In2O7V2 (C2/m, #12); r2SCAN+U+rVV10; bulk modulus B0 149 GPa
Li2Pb3PaS6 (C2/m); hybrid DFT (HSE06); calculated energy band gap 2.11 eV
NH4BePO4 (Pna21); r2SCAN shifted to the HSE06 gap; long-wavelength limit of the optical refractive index n∞ 1.56; clamped-ion dielectric permittivity ε(∞) 2.42; refractive index at 589 nm 1.57; long-wavelength Δn 0.018; birefringence at 589 nm 0.018; Abbe number (νd) 91
H6PdSr (F-43m, #216); r2SCAN+rVV10; cell volume per atom 12.8 Å³/atom
CaO4Pt2 (P42/mmc, #131); DFT (r2SCAN); real permittivity ε′ at 633 nm -1.5; optical dielectric constant (imaginary part, 633 nm) 2.8
CaAg6Al6 (Immm); DFT (r2SCAN); imaginary part of the dielectric constant due to interband transitions at 3 eV 11; imaginary part of the dielectric constant due to interband transitions at 5 eV 4.1
AgCl8PbSr2 (P-1, #2); r2SCAN+rVV10 shifted to the HSE06 gap; calculated absorption edge offset above Eg 0.07 eV; direct-transition absorption onset at α = 10 × 10⁴ cm⁻¹ 2.36 eV; optical absorption coefficient for vertical transitions at a wavelength of 589 nm 1.3 per μm; limiting efficiency of a 0.5-micrometre-thick solar cell based on the direct absorption spectrum 18.5 %
double perovskite Ca2O6SbSc; DFT (r2SCAN); average Bader charge of Ca 1.60 e; average Bader charge of Sc 2.11 e; average Bader charge of Sb 3.06 e; average Bader charge of O -1.40 e
CoGe2 (P-62m, #189); PET-OMat-S (machine-learned potential); formation energy 0.02 eV per atom
AgI6K2Rb3 (C2/m, #12); r2SCAN+rVV10; calculated minimum vertical band gap in the presence of SOC 3.28 eV
F9Ge3Mo (Cc, #9); r2SCAN+U; in-plane hole effective mass 8.9 m_e; effective hole mass for density of states calculations 5.3 m_e; effective density of states for holes at T = 300 K 3e+20 cm^-3; spacing between the uppermost valence band and the next one of like spin 0.00 eV; energy offset to the valence-band maximum of the other spin channel 0.52 eV
AgO7P2Pd (C2, #5); DFT (r2SCAN); elastic stiffness constant C11 186 GPa; elastic stiffness constant C12 72.8 GPa; elastic stiffness constant C13 87.2 GPa; elastic stiffness constant C22 197 GPa; elastic stiffness constant C23 113 GPa; elastic stiffness constant C33 148 GPa